crystal	space group	method	result
trigonal AgCdP7	#150	r²SCAN	unit-cell volume (18 atoms) 500.2 Å³
tetragonal ZnHg4Se2Te3	#119	GGA-PBEsol	cell volume V 619.5 Å³; number of atoms in the cell 20
tetragonal SnGe5N8	#82	GGA-PBEsol	cell volume V (28 atoms) 332.6 Å³
SrPdP	P63/mmc	r²SCAN	cell volume (6 atoms) 132.3 Å³